Simulation summary

glassy BCN (atomic ratio B:C:N = 30:53:17, 2.332 g/cc); r2SCAN+rVV10 (remark: a learned potential made the glass); Young's modulus: 258 GPa; mean coordination: 3.22; mean bond length: 1.496 Å; formation energy: 0.0735 eV/atom; pressure: 2.5 GPa
hexagonal Co1 In2 Ti6 (space group No. 189); r²SCAN; Young's modulus: 106 GPa; Poisson ratio: 0.34; density: 6.02 g/cm³; hydrostatic bulk modulus: 109 GPa
amorphous C73Si27 at 2.755 g/cm³; r2SCAN+rVV10 (remark: a learned potential made the glass); Young's modulus: 283.705 GPa; mean bond length: 1.737 Å; formation energy: 0.522 eV/atom; pressure: 1.586 GPa
glassy SiC₀.₁₁₁ (2.202 g/cc); r2SCAN+rVV10 (remark: a learned potential made the glass); Young's modulus: 115.505 GPa; mean bond length: 2.303 Å; formation energy: 0.306 eV/atom; pressure: -3.965 GPa
glassy SiBN:H (14 at.% Si, 50 at.% B, 30 at.% N and 6 at.% H, 2.748 g/cc); r2SCAN+rVV10 (remark: a learned potential made the glass); Young's modulus: 303.596 GPa; mean coordination: 4.123; mean bond length: 1.717 Å; formation energy: -0.365 eV/atom; pressure: 4.769 GPa
glassy SiNO (atomic ratio Si:N:O = 52:38:10, 2.454 g/cc); r2SCAN+rVV10 (remark: a learned potential made the glass); Young's modulus: 149 GPa; mean bond length: 1.870 Å; formation energy: -1.01 eV/atom; pressure: -3.9 GPa
glassy SiC₁.₀₈₃ (2.216 g/cc); r2SCAN+rVV10 (remark: a learned potential made the glass); Young's modulus: 175.834 GPa; mean bond length: 1.903 Å; formation energy: 0.394 eV/atom; pressure: -7.793 GPa
glassy SiBC:H (41 at.% Si, 23 at.% B, 25 at.% C and 11 at.% H, 2.275 g/cc); r2SCAN+rVV10 (remark: a learned potential made the glass); Young's modulus: 157.397 GPa; mean bond length: 1.962 Å; formation energy: 0.239 eV/atom; pressure: -4.831 GPa
glassy SiB₁.₄C₁₇.₆ (3.206 g/cc); r2SCAN+rVV10 (remark: a learned potential made the glass); Young's modulus: 657 GPa; mean coordination: 3.91; mean bond length: 1.587 Å; formation energy: 0.577 eV/atom; pressure: 13 GPa
glassy SiCN:H (48 at.% Si, 18 at.% C, 6 at.% N and 28 at.% H, 1.951 g/cc); r2SCAN+rVV10 (remark: a learned potential made the glass); Young's modulus: 76.951 GPa; mean bond length: 2.085 Å; formation energy: 0.051 eV/atom; pressure: -2.319 GPa